Within GLLB-SC, K4HgP2 in R-3m (+1% biaxial strain in the (11-20) plane) (remark: doubtful) is found to have a hole mass (harmonic mean over directions) of 3.172 m_e.

InAlO₃ in P6₃/mmc, hexagonal was studied in r2SCAN, where its formation energy equals -2.55 eV per atom.

Within r2SCAN+rVV10, BaSe(100) [Fm3̄m] with a CoPt(101) [P4/mmm] overlayer (remark: this method failed a lab check: work of separation) is found to have a work of separation of 1.12 J/m².

Within r2SCAN+U, Mg₂FeOsO₆ in R3, rhombohedral is found to have a bulk modulus of 186 GPa.

Within r2SCAN+rVV10, NiAl(110) [Pm3̄m] with a SrRuO₃(100) [Pnma] overlayer is found to have a work of separation of 1.85 J/m², a shortest distance across of 1.81 Å and a contact potential of -0.02 eV.

The 119Sn Mössbauer effect in LaAg₂Sn₂ in P4/nmm, tetragonal was studied in r2SCAN, where its mean isomer shift against CaSnO3 or SnO2 equals 1.94 mm/s.

CsFeTi₂O₆ in C2/c, monoclinic was studied in HSE06, where its calculated least direct gap equals 4.06 eV.

Within r2SCAN+SOC, a neutral Si-on-Ge antisite (site 1 of 2) in GeSi3C3Sn in P3m1 (48-atom cell) is found to have a density of states within about 0.4 eV of the Fermi level of 0.115 states/eV per atom.